DFT results

Within r2SCAN meta-GGA, cubic FeBe3 (No. 221) is found to have a shear modulus of 114 GPa and an E of 275 GPa.

trigonal Zr8Sn4CN3 (No. 164) was studied in r2SCAN meta-GGA, where its shear modulus equals 80 GPa and its E equals 203 GPa.

BaAg2As2 (P4/mmm) was studied in r2SCAN meta-GGA, where its shear modulus equals 20.8 GPa, its E equals 55.8 GPa, its Poisson's ratio ν equals 0.34, its crystallographic density D_x equals 7.01 g/cm^3, its K equals 59.7 GPa and its universal anisotropy index A^U equals 0.35.

Within r2SCAN meta-GGA, Nb2MnCo3 (P63/mmc) is found to have a shear modulus of 72 GPa.

CoSn(SO4)2 (P-1) was studied in r²SCAN+U, where its shear modulus equals 29.7 GPa, its E equals 76.4 GPa, its Poisson's ratio ν equals 0.29, its crystallographic density D_x equals 3.92 g/cm^3, its K equals 52.5 GPa and its universal anisotropy index A^U equals 0.91.

Within r2SCAN meta-GGA, trigonal SrIn2Sn2 (No. 164) is found to have a shear modulus of 7.3 GPa, an E of 20.6 GPa, a Poisson's ratio ν of 0.41, a crystallographic density D_x of 5.82 g/cm^3, a K of 37.5 GPa and a universal anisotropy index A^U of 12.

Ba2GeSe2S2 (P21/m) was studied in r²SCAN+rVV10, where its shear modulus equals 18.1 GPa, its E equals 46.1 GPa, its Poisson's ratio ν equals 0.28, its crystallographic density D_x equals 4.66 g/cm^3, its K equals 33.7 GPa and its universal anisotropy index A^U equals 1.1.

Within r²SCAN+rVV10, orthorhombic Y2HfS5 (No. 62) is found to have a shear modulus of 52 GPa and an E of 131 GPa.

Within r2SCAN meta-GGA, hexagonal HoNiP (No. 194) is found to have a shear modulus of 69.6 GPa, an E of 178 GPa, a Poisson's ratio ν of 0.28, a crystallographic density D_x of 8.54 g/cm^3, a K of 132 GPa and a universal anisotropy index A^U of 0.24.

HoScO3 (Pnma) was studied in r2SCAN meta-GGA, where its shear modulus equals 90 GPa and its E equals 232 GPa.

Within r2SCAN meta-GGA, tetragonal Dy2BiO2 (No. 139) is found to have a shear modulus of 37.5 GPa, an E of 96.9 GPa, a Poisson's ratio ν of 0.29, a crystallographic density D_x of 9.39 g/cm^3, a K of 76.9 GPa and a universal anisotropy index A^U of 0.92.

Within r2SCAN meta-GGA, monoclinic Sr5Sn4 (No. 12) is found to have a shear modulus of 22.3 GPa, an E of 54.4 GPa, a Poisson's ratio ν of 0.22, a crystallographic density D_x of 4.68 g/cm^3, a K of 31.9 GPa and a universal anisotropy index A^U of 0.53.

Within r2SCAN meta-GGA, Dy3SnC (Pm-3m) is found to have a shear modulus of 68.4 GPa, an E of 164 GPa, a Poisson's ratio ν of 0.20, a crystallographic density D_x of 8.89 g/cm^3, a K of 89.5 GPa and a universal anisotropy index A^U of 0.10.

scheelite-type lanthanum arsenate was studied in r2SCAN meta-GGA, where its shear modulus equals 51.8 GPa, its E equals 138 GPa, its Poisson's ratio ν equals 0.33, its crystallographic density D_x equals 5.77 g/cm^3, its K equals 137 GPa and its universal anisotropy index A^U equals 0.68.

Ti4TaGe3 (I4/mcm) was studied in r2SCAN meta-GGA, where its shear modulus equals 74.7 GPa, its E equals 192 GPa, its Poisson's ratio ν equals 0.29, its crystallographic density D_x equals 7.60 g/cm^3, its K equals 150 GPa and its universal anisotropy index A^U equals 1.0.

monoclinic Tl5SrTiVS8 (No. 4) was studied in r²SCAN+rVV10, where its shear modulus equals 9 GPa and its E equals 23 GPa.